Simulation summary

## monoclinic Ca2Mg3Pd2 (C2/m, #12)
DFT-HSE06 results
cell volume: 324.6 Å³
number of atoms in the cell: 14

## hexagonal SnZnS2 (P-6m2, #187)
PBE+D2 results
cell volume: 212.6 Å³
number of formula units Z: 2

## orthorhombic LiAlSe2 (Fdd2, #43)
DFT (LDA) results
unit cell volume: 709.5 Å³
number of atoms in the cell: 32
volume per atom: 22.17 Å³

## double perovskite Ba2NiMoO6 (Fm-3m)
DFT-r2SCAN results
unit cell volume: 521.6 Å³
number of atoms in the cell: 40